First-principles data

At the AM05 level, BaAcGaO4 [I4mm] (remark: doubtful) shows a birefringence (extraordinary less ordinary index) of 0.025.